First-principles data

Compound  Space group  Method  Remark  Result
Ir2Ca2Sb  C2/c, monoclinic  r2SCAN  -  unit cell volume (20 atoms) 440.8 Å³; volume per atom 22.04 Å³
ZrAl2BaO6  I-42m, tetragonal  SevenNet-l3i5 (machine-learned potential)  -  unit cell volume (Z = 2) 220.8 Å³; volume per atom 11.04 Å³
MoW3Ta2  Cmm2, orthorhombic  PBEsol  -  conventional cell volume 194.5 Å³; number of formula units Z 2
Al4In2N3P3  P3m1, trigonal  r2SCAN  -  conventional cell volume 203.1 Å³; number of atoms in the cell 12
AgMgBa  Pnma, orthorhombic  MACE-MPA-0 (machine-learned potential)  -  unit-cell volume 371.8 Å³; number of formula units Z 4
MgCd3Se4  I-42m, tetragonal  WC  -  conventional cell volume 440.7 Å³; number of formula units Z 2
Ru3Rh2Ag  P3m1  PBEsol  -  unit cell volume 83.41 Å³; number of atoms in the cell 6
TaYSe2Te2  P-6m2, hexagonal  PBE+D3(BJ)  -  unit cell volume 157.2 Å³; number of atoms in the cell 6
molybdenum  I4/mmm, tetragonal  PBE  -  unit cell volume (2 atoms) 32.21 Å³; volume per atom 16.10 Å³
Ruddlesden–Popper antiperovskite Li7O2Br3  -  r2SCAN+rVV10  -  cell volume 328.6 Å³; number of formula units Z 2; volume per atom 13.69 Å³
InNaSe2  R-3m, rhombohedral  r2SCAN  -  conventional cell volume (hexagonal axes, 12 atoms) 289.0 Å³
SnBaS2  P21/c, monoclinic  r2SCAN+D3  -  cell volume V 461.9 Å³; number of formula units Z 4; volume per atom 28.87 Å³
GeBi2S2Te2  Imm2, orthorhombic  PBEsol  -  unit cell volume (14 atoms) 405.5 Å³; volume per atom 28.97 Å³
WTa4  R-3m, rhombohedral  optB86b-vdW  -  conventional cell volume (hexagonal axes, 15 atoms) 261.8 Å³
romarchite (tin monoxide)  -  rVV10  -  cell volume V 74.86 Å³; number of formula units Z 2
PtMgLa  P-62m, hexagonal  r2SCAN  -  volume of the unit cell (9 atoms) 211.8 Å³
LaIrZnGeSb  P4/nmm  r2SCAN  -  unit cell volume 214.7 Å³; number of atoms in the cell 10; volume per atom 21.47 Å³
OsTa4  I4/m, tetragonal  HISS+SOC  -  unit cell volume (10 atoms) 170.6 Å³
cubic potassium fluorosilicate  -  PET-OMAD-S (machine-learned potential)  -  cell volume 530.7 Å³; number of formula units Z 4; volume per atom 14.74 Å³
CdV2Br6  C2/m, monoclinic  SevenNet-l3i5+D3(BJ) (machine-learned potential)  not the ground state  volume of the unit cell (Z = 2) 473.7 Å³
orthorhombic barium digermanide  -  r2SCAN  -  volume of the conventional unit cell (Z = 8) 735.4 Å³
AgRbTe  P-6m2, hexagonal  r2SCAN  -  unit-cell volume 104.5 Å³; number of formula units Z 1
Cu2MgSiSe4  I-42m, tetragonal  PBEsol  -  unit cell volume (16 atoms) 345.1 Å³
CsCl-type MgY  -  PBEsol  -  conventional cell volume 52.97 Å³; number of atoms in the cell 2